Simulation summary

| formula | space group | case | measured | theory | remark | result |
|---|---|---|---|---|---|---|
| Sr3Ir2O8 | P-6 | temperature: 300 | - | Boltzmann equation in PET-OMat, on a structure that the potential relaxed and DFT didn't | without scattering by spins | lattice thermal conductivity along b at 300 K by the Boltzmann equation in a learned potential 2.01 W/(m K); lattice thermal conductivity along c at 300 K by the Boltzmann equation in a learned potential 9.99 W/(m K) |
| nickel(II) oxide | Fm-3m | temperature: 300, grain: 20 | thermal conductivity = 20 W/(m K) (ceramic, 300 K, 11.5% porosity) | Boltzmann equation in PET-OMat, on a structure that the potential relaxed and DFT didn't | without scattering by spins | lattice thermal conductivity along b at 300 K by the Boltzmann equation in a learned potential 33.47 W/(m K); lattice thermal conductivity along c at 300 K by the Boltzmann equation in a learned potential 33.47 W/(m K); mean lattice thermal conductivity in grains of 20 nm at 300 K by the Boltzmann equation in a learned potential 8.60 W/(m K) |